Within PBEsol+DMFT at 600 K, paramagnetic, MnSi2B2O8 [P-3] (double counting: following, bands: pbesol, kelvin: 600) is found to have a gap of the paramagnet by DMFT of 6.9 eV, a paramagnet's largest lasting local moment along one axis by DMFT of 4.90 μB and a largest instantaneous local moment along one axis by DMFT of 4.91 μB.